DFT results

At the HSE06 + spin-orbit coupling level, the AlxGa1−xSb (x = 0.5)/In0.4375Al0.5625As0.375Sb0.625 heterojunction, coherently strained to (001)-oriented Al0.5Ga0.5Sb shows a barrier height for electrons going from the first layer to the second layer of -0.299 eV, a barrier height for holes going from the first layer to the second layer of 0.192 eV, a theoretical bandgap of the first layer of 1.190 eV and a theoretical bandgap of the second layer of 1.083 eV.
At the HSE06 + spin-orbit coupling level, the MgTe/Hg0.3125Zn0.25Mg0.4375Te heterojunction, coherently strained to (001)-oriented CdTe shows a barrier height for electrons going from the first layer to the second layer of -0.963 eV, a barrier height for holes going from the first layer to the second layer of -0.634 eV, a theoretical bandgap of the first layer of 2.935 eV and a theoretical bandgap of the second layer of 1.337 eV.